{"formula": "C13H11ClN2OPt", "sg": "No. 2", "xc": "hybrid DFT (HSE06)", "calculated Eg (direct) [eV]": 1.66, "bandgap calculated with spin–orbit coupling (SOC) [eV]": 1.65, "calculated direct band gap with SOC [eV]": 1.65}
{"formula": "Tl3Sc2USe6", "sg": "No. 12", "xc": "r2SCAN+rVV10", "calculated Eg (direct) [eV]": 0.57, "bandgap calculated with spin–orbit coupling (SOC) [eV]": 0.47}
{"formula": "BaCoV2O8", "sg": "No. 147", "xc": "r2SCAN+U", "calculated Eg (direct) [eV]": 1.69}
{"formula": "C8H8Cl2N2", "sg": "P21/c", "xc": "hybrid DFT (HSE06)", "calculated Eg (direct) [eV]": 4.31, "bandgap calculated with spin–orbit coupling (SOC) [eV]": 4.28}
{"formula": "AgHg2GaTe4", "sg": "No. 121", "xc": "HSE06+D3", "calculated Eg (direct) [eV]": 0.73, "bandgap calculated with spin–orbit coupling (SOC) [eV]": 0.45, "ρ [g/cc]": 7.23, "E_hull (compound itself excluded from the hull) [meV/atom]": 3}
{"formula": "ZnTa2O6", "sg": "P42/mnm", "xc": "GW (G0W0@r2SCAN)", "calculated Eg (direct) [eV]": 4.77, "spectral weight of the quasiparticle peak at the VBM": 0.75, "quasiparticle weight at the conduction band minimum": 0.81, "bandgap calculated with spin–orbit coupling (SOC) [eV]": 4.75, "calculated direct band gap with SOC [eV]": 4.75, "experimental value": "ZnTa2O6 (Pbcn): band gap 4.36 eV"}
{"formula": "rhombohedral SbI3", "sg": "R-3", "xc": "BLYP", "remark": "it relaxed far from the starting structure", "calculated Eg (direct) [eV]": 2.44, "experimental value": "band gap 2.3 eV"}
{"formula": "CaGa2P2", "sg": "P63/mmc", "xc": "hybrid DFT (HSE06)", "calculated Eg (direct) [eV]": 1.58, "bandgap calculated with spin–orbit coupling (SOC) [eV]": 0.76}